{"formula": "TiRuTe", "sg": "F-43m", "xc": "HSE06", "calculated band gap [eV]": 1.7}